Simulation summary

| Crystal | Symmetry | Method | Density of states at the Fermi level [per eV per atom] |
|---|---|---|---|
| AgPdTe | P4/nmm | r2SCAN meta-GGA | 0.46 |
| La$_{4}$GeS$_{3}$ | R$\bar{3}$m | r2SCAN+rVV10 | 0.32 |
| CaPdBi | Pnma | r2SCAN meta-GGA | 0.49 |
| BaRu$_{4}$Si$_{4}$ | P4$_{2}$/n | r2SCAN meta-GGA | 0.47 |
| La$_{6}$SnGe$_{2}$ | Immm | r2SCAN meta-GGA | 0.73 |
| NbO2 | P21/c | r2SCAN meta-GGA | 0.073 |
| TiMnAu$_{4}$ | P4/mmm | r2SCAN meta-GGA | 0.43 |
| La$_{2}$AuGa | P2$_{1}$/m | r2SCAN meta-GGA | 0.74 |
| Zr$_{2}$Ti$_{3}$Al | P$\bar{6}$2c | r2SCAN meta-GGA | 1.02 |
| Y$_{8}$GeSb$_{5}$ | I$\bar{4}$ | r2SCAN+rVV10 | 0.60 |
| CaMg$_{2}$Zn$_{3}$ | P6$_{3}$/mmc | r2SCAN meta-GGA | 0.38 |
| CaCuIn5 | P4/mmm | r2SCAN meta-GGA | 0.38 |